ScGa₂AlN₄ (scandium gallium aluminum nitride) (Cmmm) / PBEsol / G_VRH 151.1 GPa / E_VRH 372.0 GPa / VRH Poisson's ratio 0.231 / longitudinal wave velocity of the polycrystalline aggregate 8.634 km s⁻¹ / aggregate shear-wave velocity VS 5.109 km s⁻¹
Rb₄SSe (R3̄m) / rVV10 / G_VRH 6.89 GPa / E_VRH 18.22 GPa / VRH Poisson's ratio 0.323 / longitudinal wave velocity of the polycrystalline aggregate 2.925 km s⁻¹ / aggregate shear-wave velocity VS 1.496 km s⁻¹
TaMoRu₄Rh₂ intermetallic (P4/mmm) / PET-OMat-S (machine-learned potential) / G_VRH 130.8 GPa / E_VRH 338.0 GPa / stiffness matrix element C11 469.4 GPa / stiffness matrix element C12 124.2 GPa / stiffness matrix element C13 220.9 GPa / stiffness matrix element C33 366.0 GPa
Hf₂CrPt intermetallic (P4/mmm) / SevenNet-0 (machine-learned potential) (remark: doubtful: it relaxed to a cell whose proportions differ from the given one's by over 8%) / G_VRH 40.01 GPa / E_VRH 111.4 GPa / stiffness matrix element C11 223.3 GPa / stiffness matrix element C12 154.8 GPa / stiffness matrix element C13 147.7 GPa / stiffness matrix element C33 209.1 GPa
BaLaAuGa intermetallic (F4̄3m) / PET-OMat-S (machine-learned potential) / G_VRH 11.73 GPa / E_VRH 32.22 GPa / stiffness matrix element C11 54.66 GPa / stiffness matrix element C12 36.44 GPa / stiffness matrix element C44 13.89 GPa / VRH Poisson's ratio 0.374
Y2Co3RuSi2Ge2 (Pm), 2 + 2 superlattice / PET-OMat-S (machine-learned potential) / G_VRH 70.69 GPa / E_VRH 180.2 GPa / VRH Poisson's ratio 0.275 / longitudinal wave velocity of the polycrystalline aggregate 5.748 km s⁻¹ / aggregate shear-wave velocity VS 3.204 km s⁻¹ / Debye temperature ΘD from the average sound velocity 422.9 K
Cs₂MgSnTe₄ (cesium magnesium tin telluride) (I4̄2m) / PET-OMat-S (machine-learned potential) / G_VRH 7.29 GPa / E_VRH 18.56 GPa / stiffness matrix element C11 23.10 GPa / stiffness matrix element C12 8.44 GPa / stiffness matrix element C13 5.50 GPa / stiffness matrix element C33 39.44 GPa
LaLuNSeF (C2/m) / PET-MAD-S 1.6 (machine-learned potential) / G_VRH 31.04 GPa / E_VRH 80.37 GPa / highest zone-center phonon frequency of the computed cell 543.2 cm⁻¹ / VRH Poisson's ratio 0.295 / longitudinal wave velocity of the polycrystalline aggregate 3.929 km s⁻¹ / aggregate shear-wave velocity VS 2.120 km s⁻¹